First-principles data

Crystal, Symmetry, System, Theory, Remark, Result
PtGeSe, Pca21, excess electron self-trapped as a small polaron, r2SCAN meta-GGA, no self-trapped carrier was found, trapping energy 0.00 eV
ordered Cs0.5Rb0.5Se, Pmc21, on the lattice of CsRbTe2, GGA-PBEsol, -, mean electronic relative permittivity 4.145; long-wavelength refractive index (mean over directions) 2.036
Li2Ga2GeS6, Fdd2, holes, HSE06 + SOC, -, Seebeck coefficient at 300 K (doping 1e+18 per cm³) 523 μV/K; Seebeck coefficient at 300 K (doping 1e+19 per cm³) 328 μV/K; Seebeck coefficient at 300 K (doping 1e+20 per cm³) 160 μV/K; Seebeck coefficient at 300 K (doping 1e+21 per cm³) 75 μV/K
KNaAuP, P21/m, -, r2SCAN+rVV10, -, energy above hull 23 meV/atom; cohesive energy 2.89 eV/atom; density 4.97 g/cm³; formation energy with spin-orbit coupling -0.536 eV/atom
Tb2SnI2, R-3m, -, r2SCAN+rVV10, -, volume 35.0 Å³/atom
RuZn, P4/nmm, -, r2SCAN meta-GGA, -, unscreened plasma energy of free electrons 3.37 eV; least unscreened plasma energy over polarisations 3.25 eV; lowest plasmon 12.34 eV; sunlight absorbed by an opaque piece 39 %; daylight through a 10 nm film 8 %; width of hyperbolic range 0.00 eV
P42/mnm Bi2MgO6 (110) with a Fm-3m Au (110) overlayer, -, -, r2SCAN+rVV10, this method failed a lab check: work of separation, work of separation 1.56 J/m²
ordered Ta0.25Nb0.75Te2, P-6m2, -, r2SCAN+rVV10, -, field gradient Vzz (Ta) -20.1 ×10²¹ V/m²; field gradient's asymmetry (Ta) 0.00; quadrupole coupling size (Ta) 1541 MHz; highest NQR line (Ta) 330 MHz
C18H17ClFNOS, P21, -, r2SCAN+rVV10, -, energy of formation -0.14 eV/atom
BaLa5In3, P-62m, -, r2SCAN meta-GGA, -, states at the Fermi level per eV per atom of its element (Ba 5d) 0.44; states at the Fermi level per eV per atom of its element (La 5d) 0.70; states at the Fermi level per eV per atom of its element (La 4f) 0.079; states at the Fermi level per eV per atom of its element (In 5s) 0.016; states at the Fermi level per eV per atom of its element (In 5p) 0.39
EuPtGe3, I4mm, -, HSE06 hybrid DFT, -, calculated band gap 0.00 eV
C5HF4N, Pnma, -, r2SCAN+rVV10, -, highest phonon frequency 3242 cm-1; mean phonon frequency 762 cm-1; Debye temperature of the mean phonon frequency 1461 K; widest phonon gap 1579 cm-1; zero point energy 141.6 meV/atom; isochoric specific heat at 298 K 0.927 J/(g K)
La3ScS6, Pnnm, -, r2SCAN meta-GGA, -, "rms displacement at 298 K (S, a) 0.089 Å; rms displacement at 298 K (S, b) 0.089 Å; rms displacement at 298 K (S, c) 0.088 Å"
P4/nmm SnO (001)/I41/amd TiO2 (112) interface, -, -, r2SCAN+rVV10 with HSE06 band edges, -, valence offset (film less substrate) 3.32 eV; conduction offset (film less substrate) -0.0303 eV
Cs2MnGaH6, P-3m1, -, r2SCAN meta-GGA, -, hole mass (in the ab plane) 8.4 m_e; hole mass (along c) 3.9 m_e
Ag2ScF6, Pnnm, -, HSE06 hybrid DFT, -, calculated least direct gap 0.41 eV